With GGA-PBEsol, we obtain for RbK4CuO2Te (space group P4/mmm) an electron band mass of 0.60 m0.
Calculations on Mg₃In₂P₄ (space group C2/c) (at 6 GPa) with r²SCAN yield an electron band mass of 0.37 m0.
Calculations on YAuOS (space group Cmme) (+1% biaxial strain in the (001) plane) with r²SCAN yield an electron band mass of 1.06 m0.
With r²SCAN, we obtain for FrCsIn₂S₄ (space group C2) an electron band mass of 0.33 m0.